Calculated properties

We ran r²SCAN+rVV10 on Rb2ZrAs2S6 in P-3 (at 300 K) and found that its median free path (heat carriers) is 8.1 nm, its median speed (heat carriers) is 1.8 km/s and its median lifetime (heat carriers) is 4.4 ps.
When Sr2ZnAs2 in Ibam (T/K = 600) is calculated with r²SCAN+rVV10, the median free path (heat carriers) is 9.9 nm, the median speed (heat carriers) is 2.1 km/s and the median lifetime (heat carriers) is 4.0 ps.
When BiCuO3 in P21/c (T/K = 600) is calculated with r²SCAN, the median free path (heat carriers) is 12 nm, the median speed (heat carriers) is 1.7 km/s and the median lifetime (heat carriers) is 6.9 ps.
When cadmium germanium nitride in I-42d (T/K = 600) is calculated with r²SCAN, the median free path (heat carriers) is 160 nm, the median speed (heat carriers) is 3.3 km/s and the median lifetime (heat carriers) is 35 ps.
When cubic barium tin oxide in Pm-3m (T/K = 600) is calculated with r²SCAN, the median free path (heat carriers) is 6.5 nm, the median speed (heat carriers) is 3.3 km/s and the median lifetime (heat carriers) is 2.8 ps.
We ran r²SCAN+rVV10 on Cd3Te2Se in Cc (at 300 K) and found that its median free path (heat carriers) is 170 nm, its median speed (heat carriers) is 1.7 km/s and its median lifetime (heat carriers) is 94 ps.
When Cu2BeSnTe4 in I-4 (at 600 K) is calculated with r²SCAN+rVV10, the median free path (heat carriers) is 64 nm, the median speed (heat carriers) is 1.9 km/s and the median lifetime (heat carriers) is 26 ps.
We ran r²SCAN+rVV10 on Cs2Rb2ZnAs2 in R-3m (T/K = 300) and found that its median free path (heat carriers) is 11 nm, its median speed (heat carriers) is 1.3 km/s and its median lifetime (heat carriers) is 7.4 ps.